Simulation summary

| Formula | Space group | Method | Remark | Result |
|---|---|---|---|---|
| laitakarite (Bi₄Se₃) | - | HSE06+SOC | - | undoped a-axis Seebeck coefficient at 300 K -35 μV/K; undoped a-axis Seebeck coefficient at 600 K -59 μV/K; undoped a-axis Seebeck coefficient at 900 K -61 μV/K; intrinsic Seebeck coefficient along the c axis at 300 K -68 μV/K; intrinsic Seebeck coefficient along the c axis at 600 K -118 μV/K; intrinsic Seebeck coefficient along the c axis at 900 K -132 μV/K |
| NaLi₅Sn₄ | R3m, rhombohedral | r2SCAN+SOC | The undoped crystal's own electrons and holes change the coefficient by 10 μV/K or more up to 10²¹ per cm³ at 300 K, up to 10²¹ at 600 K and up to 10²¹ at 900 K, and the second set's often at heavier doping and lower temperature too. Those values, of which some even have their sign reversed, hang on the overlap, and on giving electrons and holes the same relaxation time. r2SCAN can close a real gap. HSE06 gives these bands no gap | undoped a-axis Seebeck coefficient at 300 K -13 μV/K; undoped a-axis Seebeck coefficient at 600 K -25 μV/K; undoped a-axis Seebeck coefficient at 900 K -33 μV/K; intrinsic Seebeck coefficient along the c axis at 300 K -6 μV/K; intrinsic Seebeck coefficient along the c axis at 600 K -5 μV/K |
| AuGe₂S₂ | C2/m, monoclinic | HSE06+SOC | - | undoped Seebeck coefficient along the best-conducting direction at 300 K 16 μV/K; undoped Seebeck coefficient along the best-conducting direction at 600 K 21 μV/K; undoped Seebeck coefficient along the best-conducting direction at 900 K 22 μV/K; intrinsic Seebeck coefficient along the second most conductive axis at 300 K 13 μV/K; intrinsic Seebeck coefficient along the second most conductive axis at 600 K 21 μV/K; intrinsic Seebeck coefficient along the second most conductive axis at 900 K 21 μV/K |
| W₃MoTe₈ | P6̄m2, hexagonal | r2SCAN+SOC | The undoped crystal's own electrons and holes change the coefficient by 10 μV/K or more up to 10¹⁸ per cm³ at 600 K and up to 10¹⁹ at 900 K, and the second set's often at heavier doping and lower temperature too. Those values hang on the gap, and on giving electrons and holes the same relaxation time. r2SCAN usually makes a gap too narrow | undoped a-axis Seebeck coefficient at 600 K 52 μV/K |
| Cs2YbCl4 | I4/mmm | r2SCAN+SOC | The undoped crystal's own electrons and holes change the coefficient by 10 μV/K or more up to 10¹⁹ per cm³ at 300 K, up to 10²¹ at 600 K and up to 10²¹ at 900 K, and the second set's often at heavier doping and lower temperature too. Those values, of which some even have their sign reversed, hang on the gap, and on giving electrons and holes the same relaxation time. r2SCAN usually makes a gap too narrow; The holes are so heavy that they may hop rather than move in bands, which the calculation assumes | intrinsic Seebeck coefficient at 300 K -461 μV/K; intrinsic Seebeck coefficient at 600 K -234 μV/K; intrinsic Seebeck coefficient at 900 K -194 μV/K |
| CdI2-type HfS₂ | - | HSE06+SOC | - | undoped a-axis Seebeck coefficient at 900 K -648 μV/K; intrinsic Seebeck coefficient along the c axis at 900 K 991 μV/K |
| In₃AlN₄ | Cm, monoclinic | r2SCAN+SOC | The undoped crystal's own electrons and holes change the coefficient by 10 μV/K or more up to 10¹⁹ per cm³ at 900 K, and the second set's often at heavier doping and lower temperature too. Those values, of which some even have their sign reversed, hang on the gap, and on giving electrons and holes the same relaxation time. r2SCAN usually makes a gap too narrow. HSE06 gives these bands a gap of 1.42 eV | undoped Seebeck coefficient along the best-conducting direction at 600 K -433 μV/K; undoped Seebeck coefficient along the best-conducting direction at 900 K -300 μV/K; intrinsic Seebeck coefficient along the second most conductive axis at 600 K -584 μV/K; intrinsic Seebeck coefficient along the second most conductive axis at 900 K -387 μV/K; intrinsic S at T = 600 K along the principal axis with the smallest σ -529 μV/K; intrinsic S at T = 900 K along the principal axis with the smallest σ -337 μV/K |
| MgPd₂PtO₆ | Cmmm, orthorhombic | r2SCAN+SOC | The undoped crystal's own electrons and holes change the coefficient by 10 μV/K or more up to 10²⁰ per cm³ at 300 K, up to 10²⁰ at 600 K and up to 10²¹ at 900 K, and the second set's often at heavier doping and lower temperature too. Those values hang on the gap, and on giving electrons and holes the same relaxation time. r2SCAN usually makes a gap too narrow. HSE06 gives these bands a gap of 0.32 eV | intrinsic Seebeck coefficient along the c axis at 300 K 160 μV/K; intrinsic Seebeck coefficient along the c axis at 600 K 150 μV/K; intrinsic Seebeck coefficient along the c axis at 900 K 127 μV/K |
| Ba₂Cu₃P₄ | Ibam, orthorhombic | HSE06+SOC | - | intrinsic Seebeck coefficient at 300 K -2 μV/K; intrinsic Seebeck coefficient at 600 K -3 μV/K; intrinsic Seebeck coefficient at 900 K -3 μV/K |
| CsAuSe3 | C2/c | HSE06+SOC | - | intrinsic Seebeck coefficient at 900 K -320 μV/K |
| hexagonal Rb₃Bi | P6₃/mmc, hexagonal | r2SCAN+SOC | The undoped crystal's own electrons and holes change the coefficient by 10 μV/K or more up to 10²⁰ per cm³ at 300 K, up to 10²¹ at 600 K and up to 10²¹ at 900 K, and the second set's often at heavier doping and lower temperature too. Those values, of which some even have their sign reversed, hang on the overlap, and on giving electrons and holes the same relaxation time. r2SCAN can close a real gap. HSE06 gives these bands no gap | undoped a-axis Seebeck coefficient at 300 K -54 μV/K; undoped a-axis Seebeck coefficient at 600 K -70 μV/K; undoped a-axis Seebeck coefficient at 900 K -82 μV/K; intrinsic Seebeck coefficient along the c axis at 600 K -69 μV/K; intrinsic Seebeck coefficient along the c axis at 900 K -78 μV/K |
| Ag₂Bi₂O₂SeS | P4mm, tetragonal | HSE06+SOC | - | undoped a-axis Seebeck coefficient at 600 K -288 μV/K; undoped a-axis Seebeck coefficient at 900 K -235 μV/K; intrinsic Seebeck coefficient along the c axis at 600 K -385 μV/K; intrinsic Seebeck coefficient along the c axis at 900 K -276 μV/K |